Within DFT-PBEsol, Sc₂Al intermetallic (P6₃/mmc, No. 194) (remark: without LO-TO splitting) is found to have a top optical phonon of 307 cm-1.

γ-TiAl (P4/mmm) (+3% biaxial strain in the (001) plane) was studied in DFT-PBEsol (remark: without LO-TO splitting), where its top optical phonon equals 309 cm-1.

NbRuSi (F-43m) was studied in DFT-r2SCAN (remark: without LO-TO splitting), where its top optical phonon equals 260 cm-1.

Within r2SCAN+D3(BJ), Sc₃In₂N₅ (scandium indium nitride) (I4/mmm, No. 139) (remark: without LO-TO splitting) is found to have a top optical phonon of 647 cm-1.

BaB₂H₂ (P3̄m1, No. 164) was studied in DFT-PBEsol (remark: without LO-TO splitting), where its top optical phonon equals 2392 cm-1.

gamma-potassium nitrate (at 8 GPa) was studied in DFT-PBEsol (remark: without LO-TO splitting), where its top optical phonon equals 1383 cm-1.

β-selenium dioxide was studied in r2SCAN+rVV10 (remark: without LO-TO splitting), where its top optical phonon equals 927 cm-1.

Ru₂GeSi (P4/mmm, No. 123) was studied in DFT-r2SCAN (remark: without LO-TO splitting), where its top optical phonon equals 406 cm-1.

TaNb2CN2 (P-6m2) was studied in DFT-PBEsol (remark: without LO-TO splitting), where its top optical phonon equals 675 cm-1.

BeZnSeTe (R3m) was studied in PET-OMAD-S (machine-learned potential) (remark: without LO-TO splitting), where its top optical phonon equals 514 cm-1.

LiHgAs (F-43m) was studied in PBEsol+D3 (remark: without LO-TO splitting), where its top optical phonon equals 268 cm-1.

Within MACE-MPA-0 (machine-learned potential), TiAgCuRu intermetallic (P4mm, No. 99) (remark: without LO-TO splitting) is found to have a top optical phonon of 198 cm-1.